Simulation summary

We ran r2SCAN on HgRh2Se4 (space group Fd-3m) and found that its average Bader volume per Hg atom is 27.2 Å3, its average Bader volume per Rh atom is 15.9 Å3 and its average Bader volume per Se atom is 23.7 Å3.

When Ca3Zn3Ga2 (space group Cmcm) is calculated with r2SCAN, the B0 is 48 GPa.

When Y6Zn23P (space group Fm-3m) is calculated with r2SCAN, the real part of the dielectric constant at a wavelength of 633 nm is -1.5 and the imaginary relative permittivity (2nk) at 633 nm is 26.

We ran r2SCAN on LaNi4Ga (space group Cmmm) and found that its number of 4s electrons per gallium atom in filled states is 1.2, its centroid of the occupied Ga 4s PDOS (EF = 0) is -7.40 eV, its number of 4p electrons per gallium atom in filled states is 2.5 and its centroid of the occupied Ga 4p PDOS (EF = 0) is -3.43 eV.

We ran HSE06 on Te on the Cd site in ordered Mg0.125Cd0.875Te (space group F-43m) (4b (0.5, 0.5, 0.5)) (remark: further charges may be stable) and found that its trap level Et − Ev (+2/+1) is 0.25 eV, its trap depth Ec − Et (+2/+1) is 1.51 eV, its trap level Et − Ev (+1/0) is 0.57 eV, its trap depth Ec − Et (+1/0) is 1.19 eV, its trap level Et − Ev (0/-2) is 1.53 eV and its trap depth Ec − Et (0/-2) is 0.23 eV.

When Cs3Y2PuTe6 (space group C2/m) is calculated with r2SCAN+rVV10, the average net Bader charge per Cs atom is 0.76 e, the average net Bader charge per Y atom is 1.89 e, the average net Bader charge per Pu atom is 1.63 e and the average net Bader charge per Te atom is -1.28 e.

We ran r2SCAN on a neutral vacancy on the O sublattice in fluorite-type ThO2 (neutral charge state) (remark: this method missed its lab check) and found that its ΔEf referenced to half a gas-phase O2 molecule is 7.20 eV.

When YMg5Ag2 (space group Immm) is calculated with r2SCAN, the imaginary part of the interband dielectric function at 0.5 eV is 69, the imaginary part of the interband dielectric function at 0.75 eV is 61, the imaginary part of the interband dielectric function at 1 eV is 31, the imaginary part of the interband dielectric function at 1.25 eV is 26, the imaginary part of the interband dielectric function at 1.5 eV is 21 and the imaginary part of the interband dielectric function at 2 eV is 17.